Calculated properties

sodium lanthanum selenide (NaLa3Se5) (#193); DFT-r2SCAN; magnetic moment 0.00 μB per atom
magnesium nickel oxide (Mg3NiO4) (#15); r2SCAN+U; magnetic moment 0.00 μB per atom
lithium iron oxide (Li7Fe4O12) (#1); r2SCAN+U; magnetic moment 0.00 μB per atom
potassium gallium hydride (KGaH4) (#141); r2SCAN+rVV10; magnetic moment 0.00 μB per atom
lithium lead niobium oxide (LiPb2NbO5) (#107); vdW-DF-cx; magnetic moment 0.00 μB per atom
vanadium platinum carbide (V3PtC) (#221); DFT-r2SCAN; magnetic moment 0.00 μB per atom
cesium copper oxide (Cs14Cu11O13) (#1); DFT-r2SCAN (remark: the magnetic order is undecided); magnetic moment 0.03 μB per atom
B2F7Tl (#166); r2SCAN0; magnetic moment 0.00 μB per atom
AgCd3I5Se (#8); DFT-HSE06; magnetic moment 0.00 μB per atom
nickel ruthenium selenide (NiRuSe4) (#14); DFT-r2SCAN; magnetic moment 0.00 μB per atom
sodium titanium chloride (NaTiCl5) (#1); r2SCAN+U; magnetic moment 0.00 μB per atom
magnesium iridium boride (MgIr3B4) (#176); DFT-r2SCAN; magnetic moment 0.00 μB per atom
barium iron nickel arsenide (BaFeNiAs2) (#119); DFT-r2SCAN; magnetic moment 0.00 μB per atom
calcium iron platinum oxide (CaFe2PtO6) (#15); DFT-r2SCAN; magnetic moment 0.00 μB per atom
thallium manganese iron sulfide (Tl2MnFe2S5) (#44); DFT-r2SCAN; magnetic moment 0.00 μB per atom
UO2Br2 (Cmce); r2SCAN+rVV10; magnetic moment 0.00 μB per atom